| formula | symmetry | method | result |
|---|---|---|---|
| Cu6AlGe | Pmm2 | r²SCAN | volume of the unit cell 97.68 Å³; number of formula units Z 1 |
| V4CuNi3 intermetallic | Fmm2 | GGA-PBEsol | volume of the unit cell (32 atoms) 371.7 Å³ |
| Ga2AlSb3 | I-4m2 | r²SCAN | volume of the unit cell (Z = 2) 348.5 Å³ |
| GeSi2C3 | C2/m | GGA-PBEsol | volume of the unit cell (Z = 4) 271.5 Å³ |
| W2Fe3Si | P63/mmc | r²SCAN | volume of the unit cell 151.7 Å³; number of atoms in the cell 12 |
| CuI2Cl | Cm | r2SCAN+rVV10 | volume of the unit cell 244.2 Å³; number of formula units Z 2; volume per atom 30.52 Å³ |
| silver gold sulfide (Ag3AuS2) | R32 | GGA-PBEsol | volume of the unit cell (hexagonal axes, Z = 3) 409.5 Å³ |
| antifluorite magnesium germanide | Fm-3m | CHGNet 0.3.0 (machine-learned potential) | volume of the unit cell 265.1 Å³; number of atoms in the cell 12 |